| Crystal | Symmetry | Functional | Formation energy [eV per atom] |
|---|---|---|---|
| Y2PdCuGa4 | Amm2 | r2SCAN | -0.71 |
| C4H14N2O11S2U | C2/c | r²SCAN+rVV10 | -1.05 |